First-principles data

Crystal & Space group & Functional & Total magnetic moment per formula unit [μB] \\
\hline
TiMnGa5 & P4/mmm & r²SCAN & 0.00 \\